DFT results

Crystal & Symmetry & System & Functional & Phonon frequency at which cumulative κ$_{lat}$ reaches 50% of the total [1/cm] & Phonon frequency at which cumulative κ$_{lat}$ reaches 90% of the total [1/cm] \\
\hline
IrNbS$_4$ & #31 & temp. 300 K & r2SCAN+rVV10 & 59 & 137 \\
SnGe$_7$ & #215 & temp. 300 K & r²SCAN & 46 & 120 \\